Computed values

Formula & Symmetry & Theory & Result \\
\hline
Sc2MnCuGa4 & Amm2 & r2SCAN & shear modulus 57.1 GPa; Young's modulus 143 GPa; Poisson ratio 0.25; density 6.18 g/cm³; hydrostatic bulk modulus 94.7 GPa; universal anisotropy index 0.43 \\
Sc2FeRu5B2 & P4/mbm & r2SCAN & shear modulus 106 GPa; Young's modulus 276 GPa; Poisson ratio 0.30; density 8.66 g/cm³; hydrostatic bulk modulus 226 GPa; universal anisotropy index 0.11 \\
CrO2F2 & P21/c & r2SCAN+rVV10 & shear modulus 15.8 GPa; Young's modulus 38.0 GPa; Poisson ratio 0.20; density 3.31 g/cm³; hydrostatic bulk modulus 19.4 GPa; universal anisotropy index 0.81 \\
Sr3Ni4In4 & I-43m & LDA & shear modulus 31 GPa; Young's modulus 81 GPa \\
Ca2MgPd3Sn4 & P-4m2 & r2SCAN & shear modulus 17.9 GPa; Young's modulus 49.7 GPa; Poisson ratio 0.39; density 6.51 g/cm³; hydrostatic bulk modulus 70.5 GPa; universal anisotropy index 0.47 \\
C11H16ClN5O2 & Cc & r2SCAN+rVV10 & shear modulus 7.1 GPa; Young's modulus 18.1 GPa; Poisson ratio 0.28; density 1.58 g/cm³; hydrostatic bulk modulus 13.3 GPa; universal anisotropy index 1.5 \\
Nd2(C2O4)(HPO3)2·4H2O & P-1 & r2SCAN & shear modulus 20.0 GPa; Young's modulus 51.4 GPa; Poisson ratio 0.29; density 3.02 g/cm³; hydrostatic bulk modulus 32.3 GPa; universal anisotropy index 2.7 \\
TaIrSe4 & Cm & r2SCAN+rVV10 & shear modulus 18.6 GPa; Young's modulus 49.2 GPa; Poisson ratio 0.32; density 8.66 g/cm³; hydrostatic bulk modulus 34.7 GPa; universal anisotropy index 44 \\
Ga2Cr4O9 & P-3c1 & r2SCAN+U & shear modulus 118 GPa; Young's modulus 304 GPa; Poisson ratio 0.28; density 5.60 g/cm³; hydrostatic bulk modulus 235 GPa; universal anisotropy index 0.04 \\
MgZnIn & F-43m & r2SCAN & shear modulus 30.5 GPa; Young's modulus 77.1 GPa; Poisson ratio 0.26; density 5.25 g/cm³; hydrostatic bulk modulus 53.8 GPa; universal anisotropy index 0.08 \\
AgMg2InS4 & Cm & r2SCAN & shear modulus 17.2 GPa; Young's modulus 46.9 GPa; Poisson ratio 0.36; density 3.52 g/cm³; hydrostatic bulk modulus 55.2 GPa; universal anisotropy index 0.08 \\
Er7In9O24 & R-3 & r2SCAN & shear modulus 62 GPa; Young's modulus 165 GPa \\